Crystal  Symmetry  Case  Theory  Remark  Result
Fe4 P2 Sc1  P4_2/mnm  -  r2SCAN with spin–orbit coupling  -  magnetic anisotropy constant 0.74 MJ/m³; magnetic anisotropy energy 0.10 meV per magnetic atom; magnetic anisotropy field 1.5 T; magnetic hardness parameter 0.76; bound on the energy product 318 kJ/m³; spin magnetisation 1.26 T
CrNp2Cl8  C2/m  -  r2SCAN+U+rVV10 shifted to the HSE06 gap  -  refractive index at long wavelengths 1.90; electronic permittivity 3.59; refractive index at 589 nm 1.94; birefringence at long wavelengths 0.142; birefringence at 589 nm 0.175; Abbe number 25
Ir2CuZn8  Immm  -  DFT (r2SCAN)  -  states at Fermi level with spin-orbit coupling 0.33 per eV per atom; cohesive energy with spin-orbit coupling 2.73 eV/atom
amorphous Si2N2O  -  S on O's site, mean over sites  DFT (r2SCAN)  the same calculation in HSE06 failed its lab check in oxides; a learned potential made the glass  transition level above valence band (+2/+1) -1.04 eV; transition level above valence band (+1/0) -0.18 eV; transition level above valence band (0/-1) 3.24 eV; transition level above valence band (+2/0) -0.61 eV
CaLaNi2As2  P-3m1  -  DFT (r2SCAN)  -  states at the Fermi level per eV per atom of its element (Ca 3d) 0.096; states at the Fermi level per eV per atom of its element (La 5d) 0.18; states at the Fermi level per eV per atom of its element (La 4f) 0.043; states at the Fermi level per eV per atom of its element (Ni 3d) 0.41; states at the Fermi level per eV per atom of its element (As 4s) 0.009; states at the Fermi level per eV per atom of its element (As 4p) 0.22
Cu2 Mn1 Se4 Si1  I-42m  +1.6% biaxial strain in the (001) plane  hybrid DFT (HSE06)  -  calculated band gap 1.74 eV
Ir2 Pb3  P-3m1  -  hybrid DFT (HSE06)  doubtful: it relaxed to a cell whose proportions differ from the given one's by over 8%  calculated band gap 0.00 eV
Hf3 S2 Se3 Te1  P1  -  rVV10  without LO-TO splitting  highest zone-center phonon 290 cm-1
Ni3 P4 Sc2  P-4m2  (102)-oriented surface, no spin  DFT (r2SCAN)  -  surface energy 1.35 J/m2
Cl1 K3 Te1  Pnma  -  r2SCAN+rVV10  with most of the surface rearranged  mean surface energy of the equilibrium shape 0.25 J/m²; share of the equilibrium shape on its main form of face 64 %; flatness of the equilibrium shape 1.02; elongation of the equilibrium shape 1.03; sphericity of the equilibrium shape 0.92; formation energy of a 5 nm particle -1.522 eV per atom
Cu3 Zr4  I4/mmm  -  DFT (r2SCAN)  -  permittivity at 633 nm (ε1) 3.4; permittivity at 633 nm (ε2) 27
Au2 B1 C1 In2 Ni4  I4/mmm  -  r2SCAN+rVV10  -  density of states within about 0.2 eV of the Fermi level 0.381 states/eV per atom